First-principles data

NiBSb2 (space group P21/c) | r2SCAN+rVV10 | total magnetic moment 0.00 μB/formula unit
Ba3ScTi2O9 (space group P-3m1) | HSE06 (remark: doubtful: the cell isn't fully relaxed) | total magnetic moment 1.00 μB/formula unit